Calculated properties

[RPBE] cubic barium chloride: unit-cell volume (12 atoms) = 425.1 Å³, volume per atom = 35.42 Å³
[optPBE-vdW] tetragonal VRh2Sn (space group I4/mmm): volume of the unit cell = 124.2 Å³, number of formula units Z = 2